CaMnTi(PO₄)₃ (Cc) by r2SCAN+U => electron occupation of the 3d subshell per manganese atom 4.8, centre of gravity of the occupied Mn 3d states with respect to the top of the valence band -3.89 eV, electron occupation of the 3d subshell per titanium atom 1.9, centre of gravity of the occupied Ti 3d states with respect to the top of the valence band -5.10 eV, electron occupation of the 3p subshell per phosphorus atom 1.0, centre of gravity of the occupied P 3p states with respect to the top of the valence band -6.20 eV
TbPt2Si2 (I4/mmm) by r2SCAN => electron occupation of the 5d subshell per terbium atom 2.2, centroid of the occupied Tb 5d PDOS (EF = 0) -3.05 eV, electron occupation of the 5d subshell per platinum atom 9.0, centroid of the occupied Pt 5d PDOS (EF = 0) -4.35 eV, electron occupation of the 3p subshell per silicon atom 2.9, centroid of the occupied Si 3p PDOS (EF = 0) -4.46 eV
Na₂UHf₂Te₆ (C2/m) by r2SCAN+rVV10 => electron occupation of the 6d subshell per uranium atom 2.4, electron occupation of the 5f subshell per uranium atom 3.1, centroid of the occupied U 5f PDOS (EF = 0) -0.92 eV, electron occupation of the 5d subshell per hafnium atom 2.8, electron occupation of the 5s subshell per tellurium atom 1.7, centroid of the occupied Te 5s PDOS (EF = 0) -11.82 eV
CdGeO₃ (cadmium metagermanate) (C2/c) by r2SCAN => electron occupation of the 2p subshell per oxygen atom 5.1, centre of gravity of the occupied O 2p states with respect to the top of the valence band -2.49 eV
Hf₆MoIn₅ (Cmmm) by r2SCAN => electron occupation of the 5d subshell per hafnium atom 3.1, centroid of the occupied Hf 5d PDOS (EF = 0) -1.84 eV, electron occupation of the 4d subshell per molybdenum atom 5.3, centroid of the occupied Mo 4d PDOS (EF = 0) -1.68 eV, electron occupation of the 5s subshell per indium atom 1.0, centroid of the occupied In 5s PDOS (EF = 0) -6.37 eV
Au₆Zn₃Ga (P2₁/m) by r2SCAN => electron occupation of the 4p subshell per gallium atom 2.6, centroid of the occupied Ga 4p PDOS (EF = 0) -4.16 eV
FrAsBrF3 (C2/m) by r2SCAN => electron occupation of the 2p subshell per fluorine atom 5.6, centre of gravity of the occupied F 2p states with respect to the top of the valence band -4.87 eV
Ti₂Ni₃Zn (P4/mmm) by r2SCAN => electron occupation of the 3d subshell per titanium atom 2.9, centroid of the occupied Ti 3d PDOS (EF = 0) -2.47 eV, electron occupation of the 3d subshell per nickel atom 8.8, centroid of the occupied Ni 3d PDOS (EF = 0) -2.46 eV, electron occupation of the 3d subshell per zinc atom 10, centroid of the occupied Zn 3d PDOS (EF = 0) -7.53 eV
TiVGeN (P3̄m1) by r2SCAN => electron occupation of the 3d subshell per titanium atom 2.8, centroid of the occupied Ti 3d PDOS (EF = 0) -2.93 eV, electron occupation of the 3d subshell per vanadium atom 3.8, centroid of the occupied V 3d PDOS (EF = 0) -2.75 eV, electron occupation of the 4s subshell per germanium atom 1.5, centroid of the occupied Ge 4s PDOS (EF = 0) -9.19 eV
InGa₁₄Bi (Amm2) by r2SCAN => electron occupation of the 4p subshell per gallium atom 1.8, centroid of the occupied Ga 4p PDOS (EF = 0) -4.04 eV, electron occupation of the 6s subshell per bismuth atom 1.7, centroid of the occupied Bi 6s PDOS (EF = 0) -10.66 eV, electron occupation of the 6p subshell per bismuth atom 2.9, centroid of the occupied Bi 6p PDOS (EF = 0) -2.96 eV
In₂AsP (P4̄m2) by r2SCAN+rVV10 => electron occupation of the 5s subshell per indium atom 1.0, centre of gravity of the occupied In 5s states with respect to the top of the valence band -5.97 eV, electron occupation of the 5p subshell per indium atom 1.7, electron occupation of the 4s subshell per arsenic atom 1.5, centre of gravity of the occupied As 4s states with respect to the top of the valence band -10.56 eV, electron occupation of the 4p subshell per arsenic atom 3.8
Sr2AuGeSi2 (Fmmm) by r2SCAN => electron occupation of the 3p subshell per silicon atom 3.4, centroid of the occupied Si 3p PDOS (EF = 0) -3.08 eV
CuCd₂NpO₆ (C2/m) by r2SCAN+U => electron occupation of the 3d subshell per copper atom 9.2, centre of gravity of the occupied Cu 3d states with respect to the top of the valence band -3.55 eV, electron occupation of the 4d subshell per cadmium atom 9.9, centre of gravity of the occupied Cd 4d states with respect to the top of the valence band -7.17 eV, electron occupation of the 6d subshell per neptunium atom 1.7, centre of gravity of the occupied Np 6d states with respect to the top of the valence band -4.02 eV
IrPd₃In₄ (P4/mmm) by r2SCAN => electron occupation of the 5p subshell per indium atom 2.1, centroid of the occupied In 5p PDOS (EF = 0) -4.20 eV
Mg₄In₃Sn₂ (P1̄) by r2SCAN => electron occupation of the 5s subshell per indium atom 1.5, centroid of the occupied In 5s PDOS (EF = 0) -5.15 eV, electron occupation of the 5p subshell per indium atom 2.5, centroid of the occupied In 5p PDOS (EF = 0) -3.25 eV, electron occupation of the 5s subshell per tin atom 1.7, centroid of the occupied Sn 5s PDOS (EF = 0) -7.05 eV
Y₄Ga₁₂Ge (Im3̄m) by r2SCAN => electron occupation of the 4d subshell per yttrium atom 2.2, centroid of the occupied Y 4d PDOS (EF = 0) -2.64 eV, electron occupation of the 4s subshell per gallium atom 1.1, centroid of the occupied Ga 4s PDOS (EF = 0) -6.21 eV, electron occupation of the 4p subshell per gallium atom 2.0, centroid of the occupied Ga 4p PDOS (EF = 0) -3.60 eV